Calculated properties

* Li$_{4}$GaOsO$_{6}$ [C2]: r²SCAN electron effective mass along [010] 3.1 m_0, electron effective mass at 9° from the a axis 8.6 m_0, effective mass of electrons at an angle of 9° to the normal of the ab plane 22 m_0
* C$_{26}$H$_{12}$N$_{4}$S$_{2}$ [P$\bar{1}$]: r²SCAN+rVV10 m$_{e}$* (5° from a*) 0.92 m_0, m$_{e}$* (5° from [01$\bar{1}$]) 3.5 m_0
* In$_{3}$IBr$_{2}$ [I4/mmm]: r²SCAN+rVV10 electron mass m* in the basal (ab) plane 0.32 m_0, electron effective mass m$_{e}$* along the c direction 0.30 m_0
* AgUCl$_{6}$ [C2/m]: r²SCAN+rVV10 electron mass parallel to the a-axis 23 m_0, electron effective mass along [010] 41 m_0
* Bi$_{2}$CoTiO$_{6}$ [R3]: r²SCAN+U electron mass m* in the basal (ab) plane 2.0 m_0, electron effective mass m$_{e}$* along the c direction 0.96 m_0
* SrTi4(AsO4)6 [R-3]: r²SCAN electron mass m* in the basal (ab) plane 7.2 m_0, electron effective mass m$_{e}$* along the c direction 28 m_0
* CsCrH$_{2}$F$_{6}$ [C2/c]: r²SCAN+U+rVV10 effective mass of electrons at an angle of 7° to the normal of the ab plane 9.4 m_0, electron effective mass along [010] 36 m_0
* TlMnBr$_{4}$ [P$\bar{1}$]: r²SCAN+U+rVV10 m$_{e}$* (2° from [1$\bar{1}$0]) 0.48 m_0, m$_{e}$* (4° from [111]) 1.4 m_0, m$_{e}$* (32° from [11$\bar{1}$]) 11 m_0